Simulation summary

r2SCAN gives Ni5Ge (space group C2/m, monoclinic) a cell volume (12 atoms) of 130.4 Å³. PET-OMat-S (machine-learned potential) predicts that Na2Li2SSe (space group P4mm) has a volume of the unit cell (6 atoms) of 114.3 Å³. r2SCAN gives Hf2ZnCaN4 (space group P3m1, trigonal) a cell volume (Z = 9) of 901.4 Å³ and a volume per atom of 12.52 Å³. r2SCAN+rVV10 predicts that LaAgTe2 (space group Amm2) has a conventional cell volume (8 atoms) of 255.9 Å³. r2SCAN gives Sn2Hf (space group Cmcm, orthorhombic) a unit cell volume of 272.6 Å³ and a number of atoms in the cell of 12. r2SCAN predicts that SnSr4Te5 (space group R-3m, rhombohedral) has a volume of the conventional unit cell (hexagonal axes, Z = 3) of 1104 Å³. r2SCAN predicts that β-Ca3N2 has a cell volume V (hexagonal axes) of 543.0 Å³ and a number of atoms in the cell of 30. PBEsol gives Sn2In3NiY3 (space group P-62m, hexagonal) a cell volume V (Z = 1) of 207.3 Å³.